Calculated properties

P-type transport in RbAu3Se2 (P-3m1) was studied in r2SCAN + SOC, where its highest power factor over relaxation time (300 K) equals 6.0 ×10¹⁰ W/(m K² s), its highest power factor over relaxation time (600 K) equals 19 ×10¹⁰ W/(m K² s) and its highest power factor over relaxation time (900 K) equals 35 ×10¹⁰ W/(m K² s). Within MACE-MPA-0 (machine-learned potential), LiAgZnSiSe3Te (P1) is found to have a lowest optical phonon at the zone centre (negative if imaginary) of 45.87 cm⁻¹. Sc2US4 (Cmcm) was studied in r²SCAN, where its sizes of spin moments (with spin-orbit coupling, U) equals 2.41 μB and its net spin moment (with spin-orbit coupling) equals 2.89 μB per formula unit. Cd2Hg2ZnS5 (R3m) (+0.75% biaxial strain in the (0001) plane) was studied in PET-OMAD-S (machine-learned potential), where its energy relative to the unstrained cell equals 0.831 meV/atom and its mean in-plane stress, positive in tension equals 0.728 GPa.